Sr0.5Pb0.5HfO3/BaZr0.25Ti0.75O3 on Sr0.5Pb0.5HfO3(001) | a dielectric-dependent hybrid + SOC | VBO (Sr0.5Pb0.5HfO3 − BaZr0.25Ti0.75O3) 0.499 eV | computed band gap Eg of Sr0.5Pb0.5HfO3 4.271 eV | computed band gap Eg of BaZr0.25Ti0.75O3 3.329 eV
BaSiTeO6 (P-6c2) | PBEsol | polycrystalline shear modulus in the Voigt-Reuss-Hill approximation 51.33 GPa | VRH Young's modulus 133.6 GPa | single-crystal elastic constant C11 240.8 GPa | single-crystal elastic constant C12 110.4 GPa | single-crystal elastic constant C13 54.23 GPa
C8H10BrN3O2 (Cc) | r2SCAN+rVV10 | distance to the convex hull 182 meV/atom | cohesion energy 4.74 eV atom⁻¹ | density 1.88 g cm⁻³
HfZrS3Te (P2/m), Sb substituting for Hf (4-fold site), 1 in 4 | r2SCAN+D3(BJ) | substitution energy E_sub 4.3 eV
Pd2TiIn (P63/mmc) | r2SCAN | real part ε1 of the complex permittivity for 633 nm light -0.10 | imaginary part of the dielectric constant at a wavelength of 633 nm 20
Pa2H5 (Ibam) | r2SCAN | N(EF) with SOC 0.51 per eV per atom
SrY3Mg4 (P4/mmm) | r2SCAN | real part ε1 of the complex permittivity for 633 nm light -4.0 | imaginary part of the dielectric constant at a wavelength of 633 nm 14
DyOs2Si2 (I4/mmm), (101) facet, top layer Dy, then Os | r2SCAN | vacuum work function 3.2 eV
Hf2Pd2AlSb (I-42d), O_Sb center, at the allowed chemical potentials that minimize its formation energy | r2SCAN with HSE06 band edges (remark: further charges may be stable) | E_form at the VBM (q = +1) 5.41 eV | E_form at the VBM (q = 0) 5.30 eV | E_form at the VBM (q = -1) 5.54 eV | E_form at the VBM (q = -2) 6.24 eV | E_form at the VBM (q = -3) 7.12 eV
ScS4 (P4/mcc) | MACE-MPA-0 (machine-learned potential) | single-crystal elastic constant C44 9.99 GPa | Poisson's ratio νH in the Hill approximation 0.306 | vL (polycrystal) 4.930 km s⁻¹ | polycrystalline shear wave velocity 2.606 km s⁻¹ | elastic-constant Debye temperature TD 312.8 K
Ag2ZnGeS4 (Pmn21), holes | HSE06 + SOC | maximum PF/τ at 300 K 7.9 ×10¹⁰ W/(m K² s) | maximum PF/τ at 600 K 23 ×10¹⁰ W/(m K² s) | maximum PF/τ at 900 K 35 ×10¹⁰ W/(m K² s)
La2ScPd3Ga4 (P-4m2) | r2SCAN | reflectance at 450 nm 49 % | reflectance at 550 nm 54 % | reflectance at 633 nm 64 % | reflectance at 650 nm 66 %
ScMgZr2C (P4/mmm) | r2SCAN | principal component of the electric field gradient at the carbon site 0.61 ×10²¹ V/m² | quadrupole asymmetry parameter for carbon 0.00
Mg3In4Te9 (C2), (20-3) surface | r2SCAN+rVV10 | surface energy σ 0.5 J m-2
Cu2ZnSnSe2S2 (Fmm2) | r2SCAN, Reuss's bound at 300 K | r2SCAN Reuss-averaged bulk modulus at 300 K 67.2 GPa
K3CrF6 (Fm-3m) | r2SCAN+U (remark: has imaginary modes) | most negative vibrational frequency of the lattice -93 1/cm | phonon cutoff frequency 612 1/cm | highest zone-centre LO frequency 611 1/cm